Simulation summary

Task: estimate the r2SCAN+rVV10 result for ScCaSb (I4/mmm).
Answer: Ca 3d PDOS at E$_F$ (states/eV/Ca atom) 0.31, Sc 3d PDOS at E$_F$ (states/eV/Sc atom) 0.92, Sb 5s PDOS at E$_F$ (states/eV/Sb atom) 0.004 and Sb 5p PDOS at E$_F$ (states/eV/Sb atom) 0.059

Q: What does HSE06 give for Ga$_3$Cr$_4$Y$_2$N$_3$ (C2/c)?
A: The computed lowest direct bandgap is 1.14 eV.

Q: What does PBEsol give for ZnAgCuSiSTe$_3$ (P1) ((001) biaxial strain, ε$_∥$ = +1.6%, ε$_⊥$ = 0) (remark: without LO-TO splitting)?
A: The highest optical phonon frequency at Γ is 403 cm^-1.

Task: estimate the HSE12s result for MnSr$_2$TeO$_6$ (Fm$\bar{3}$m) (remark: not the ground state).
Answer: average volume per atom 13 Å^3/atom

Q: What does r2SCAN give for WCa$_3$O$_6$ (R$\bar{3}$) (temperature: 300 K)?
A: The phonon frequency below which 50% of the heat is carried for a grain size of 100 nm is 71 cm^-1 and the phonon frequency below which 90% of the heat is carried for a grain size of 100 nm is 211 cm^-1.

Q: What does MACE-MPA-0+D3(BJ) (machine-learned potential) give for IrMnHfGe (F$\bar{4}$3m) (lattice fixed to that of TiMnIrGe)?
A: The speed of sound (longitudinal, polycrystalline) is 5.280 km/s, the polycrystalline transverse sound velocity is 2.651 km/s and the Debye temperature from elastic constants is 372.3 K.

Task: estimate the HSE06+D3 result for an atomically thin sheet of Mo$_2$SSe$_2$Te (Cm) (thickness 1 layer) (remark: doubtful).
Answer: surface electron affinity 3.4 eV

Q: What does r2SCAN give for NaNiSbO4 (P2/c)?
A: The computed bandgap energy is 2.1 eV.

Task: estimate the r2SCAN result for Ti$_6$RhS$_{12}$ (C2/m).
Answer: formation energy -1.5 eV atom⁻¹

Q: What does r2SCAN with HSE06 band edges give for a silicon interstitial in pseudocubic Si$_3$P$_4$ (P$\bar{4}$3m) (optimal growth conditions for forming the defect) (remark: further charges may be stable)?
A: The E$_{form}$ (E$_F$ at midgap) is 1.42 eV.

Task: estimate the r2SCAN+rVV10 result for Na3GdBr6 (P21/c).
Answer: formation energy -1.9 eV atom⁻¹

Task: estimate the HSE06 result for Y$_2$TlCl$_7$ (P2$_1$/c).
Answer: computed bandgap energy 5.5 eV

Task: estimate the r2SCAN result for NiAgO$_3$ (Cmmm).
Answer: elastic shear modulus 50 GPa and elastic modulus (E) 138 GPa

Q: What does r2SCAN+rVV10 give for alpha-BeCl$_2$?
A: The Cl quadrupolar coupling constant C$_Q$ (absolute value) is 19.9 MHz and the Cl NQR frequency ν$_{NQR}$ (highest line) is 9.95 MHz.

Q: What does r2SCAN+rVV10 with HSE06 band edges give for the cubic RuSi (100)/tetragonal Ag$_2$BaGeS$_4$ (001) heterojunction?
A: The barrier height for holes going from RuSi to Ag$_2$BaGeS$_4$ is 0.384 eV and the barrier height for electrons going from Ag$_2$BaGeS$_4$ to RuSi is -0.546 eV.

Q: What does r2SCAN+rVV10 give for BaGaAlTe4 (P4/nbm) (at 300 K)?
A: The lattice thermal conductivity is 1.8 W/(m·K), the lattice thermal conductivity κ$_{pure}$ of isotopically pure material is 1.9 W/(m·K), the phonon thermal conductivity κ$_{ph}$ in grains of size 100 nm is 1.2 W/(m·K), the phonon thermal diffusivity D$_{ph}$ is 1.6 mm²/s, the isochoric volumetric heat capacity is 1.14 MJ/(m³ K) and the heat-capacity-weighted anharmonic phonon linewidth as a percentage of frequency is 1.2.